Crystal & Method & Remark & Result \\
\hline
Fm-3m LaS(100) on Pnma Ni3B(010) & r2SCAN+rVV10 & - & work of separation 3.11 J m⁻²; minimum interfacial distance 2.16 Å; work function of the film minus that of the substrate -2.36 eV \\
SrBiO$_3$ (010) deposited on orthorhombic SrZrO$_3$ (001) & r2SCAN+rVV10 & - & work of separation 2.33 J m⁻²; minimum interfacial distance 2.07 Å; interfacial dipole 0.215 eV \\
AuSn$_4$ (001) deposited on Bi$_2$O$_2$Se (112) & r2SCAN+rVV10 & this method failed a lab check: work of separation & work of separation 0.754 J m⁻² \\
Fd-3m CoAl2O4(110) on F-43m AlAs(110) & r2SCAN+rVV10 & - & work of separation 1.69 J m⁻²; minimum interfacial distance 1.79 Å; interfacial dipole -0.492 eV \\
SrPd$_2$ (111) deposited on CoSi$_2$ (111) & r2SCAN+rVV10 & - & work of separation 2.26 J m⁻²; minimum interfacial distance 2.26 Å; work function of the film minus that of the substrate -2.38 eV \\
AlGaAs$_2$ (100) [zincblende (110)] deposited on BaMgF$_4$ (010) & r2SCAN+rVV10 & - & work of separation 0.93 J m⁻²; minimum interfacial distance 1.89 Å; interfacial dipole 1.77 eV \\
P6222 NbSi2(10-11) on Immm Rb2PtS2(011) & r2SCAN+rVV10 & this method failed a lab check: work of separation & work of separation 0.523 J m⁻² \\
Cu$_3$Ge (001) deposited on TiC (100) & r2SCAN+rVV10 & - & work of separation 2.15 J m⁻²; minimum interfacial distance 1.94 Å; work function of the film minus that of the substrate -0.0375 eV \\
Fm-3m CaO(100) on I4/mmm Ca4As2O(001) & r2SCAN+rVV10 & - & work of separation 0.603 J m⁻²; minimum interfacial distance 2.40 Å; interfacial dipole -1.23 eV \\
Fm-3m Na2Se(110) on Pnma Sb2S3(100) & r2SCAN+rVV10 & - & work of separation 0.30 J m⁻²; minimum interfacial distance 2.74 Å; interfacial dipole -0.66 eV \\
P4/mbm V3B2(100) on Fm-3m GeTe(100) & r2SCAN+rVV10 & this method failed a lab check: work of separation & work of separation 3.64 J m⁻² \\
Ta$_2$N (11$\bar{2}$$\bar{1}$) deposited on cubic CdS (110) & r2SCAN+rVV10 & this method failed a lab check: work of separation & work of separation 1.99 J m⁻² \\
P63/mmc Mg(0001) on P4/mbm KAlF4(001) & r2SCAN+rVV10 & this method failed a lab check: work of separation & work of separation 0.11 J m⁻² \\
CaZn$_2$P$_2$ (0001) deposited on As$_2$Te$_3$ (100), lattice match 2 & r2SCAN+rVV10 & - & work of separation 0.289 J m⁻²; minimum interfacial distance 2.79 Å; interfacial dipole 0.254 eV \\
SnTe (110) deposited on Cu$_3$TaSe$_4$ (110) & r2SCAN+rVV10 & - & work of separation 0.65 J m⁻²; minimum interfacial distance 2.49 Å; interfacial dipole -0.11 eV \\
P6/mmm NbB2(0001) on Pnma SrTa2O6(100) & r2SCAN+rVV10 & this method failed a lab check: work of separation & work of separation 1.75 J m⁻² \\
RuAl (111) deposited on TaGe$_2$ (0001) & r2SCAN+rVV10 & - & work of separation 4.54 J m⁻²; minimum interfacial distance 2.37 Å; work function of the film minus that of the substrate 0.11 eV \\
TiS$_3$ (10$\bar{1}$) deposited on cubic ZnS (110) & r2SCAN+rVV10 & - & work of separation 0.29 J m⁻²; minimum interfacial distance 3.17 Å; interfacial dipole 0.03 eV \\
CaSe (100) deposited on KHoS$_2$ (0001), lattice match 2 & r2SCAN+rVV10 & - & work of separation 0.187 J m⁻²; minimum interfacial distance 3.33 Å; interfacial dipole 0.426 eV \\
Cu (111) deposited on CdF$_2$ (110) & r2SCAN+rVV10 & this method failed a lab check: a work of adhesion's change between two substrates & work of separation 1.07 J m⁻²; min(W$_{sep}$, 2γ_metal) 1.07 J m⁻²; equilibrium contact angle 115 degrees \\
P-3m1 TiS2(0001) on P63/mmc Sc2O2S(0001) & r2SCAN+rVV10 & - & work of separation 0.488 J m⁻²; minimum interfacial distance 2.99 Å; interfacial dipole 0.179 eV \\
YH$_2$ (111) deposited on Gd$_2$O$_3$ (110), lattice match 2 & r2SCAN+rVV10 & this method failed a lab check: work of separation & work of separation 0.853 J m⁻² \\
Pm-3m YMg(110) on Cc Cu2GeSe3(010) & r2SCAN+rVV10 & this method failed a lab check: work of separation & work of separation 2.47 J m⁻² \\
CuAl$_2$ (101) deposited on Si (100) & r2SCAN+rVV10 & this method failed a lab check: work of separation & work of separation 1.87 J m⁻² \\